Calculated properties

crystal  space group  method  result
monoclinic Fr2Au2Tl  No. 15  r2SCAN  energy above the ground-state hull 40 meV per atom; density of states at the Fermi level 0.33 per eV per atom; bare electronic specific heat coefficient γ 3.90 mJ/(mol K²); crystal density 9.14 g/cc; formation energy per atom including spin-orbit coupling -0.214 eV atom⁻¹
orthorhombic LaRuIn  No. 62  r2SCAN  energy above the ground-state hull 70 meV per atom; cohesion energy 4.63 eV atom⁻¹; density of states at the Fermi level 0.49 per eV per atom; bare electronic specific heat coefficient γ 3.45 mJ/(mol K²); crystal density 8.57 g/cc
tetragonal YHfCoGe2  No. 119  PBEsol+DMFT  electronic specific heat coefficient 10.490 mJ/(mol K²)
monoclinic Sc5Ge2  No. 15  r2SCAN  energy above the ground-state hull 59 meV per atom; cohesion energy 4.63 eV atom⁻¹; density of states at the Fermi level 0.58 per eV per atom; bare electronic specific heat coefficient γ 9.66 mJ/(mol K²); crystal density 4.03 g/cc
orthorhombic barium yttrium oxide (BaY2O4)  No. 62  r2SCAN  300 K volume 15.76 A^3/atom; density ρ at T = 300 K 5.71 g/cc; static-lattice bulk modulus 124 GPa; modulus of hydrostatic compression at a temperature of 0 K 121 GPa; modulus of hydrostatic compression at a temperature of 300 K 119 GPa; isobaric heat capacity at 300 K 150.5 J/(mol K)
ScNbN2  P63/mmc  r2SCAN, harmonic, at constant volume  harmonic phonon specific heat Cph at 298 K using the r2SCAN functional 71.2 J/(mol K)
cubic ZnAl3  No. 221  r2SCAN  energy above the ground-state hull 41 meV per atom; cohesion energy 3.02 eV atom⁻¹; density of states at the Fermi level 0.35 per eV per atom; bare electronic specific heat coefficient γ 3.28 mJ/(mol K²); crystal density 3.87 g/cc
FeCo2GaN  P4/mmm  r2SCAN  energy above the ground-state hull 269 meV per atom; cohesion energy 4.43 eV atom⁻¹; density of states at the Fermi level 0.38 per eV per atom; bare electronic specific heat coefficient γ 4.50 mJ/(mol K²); crystal density 8.15 g/cc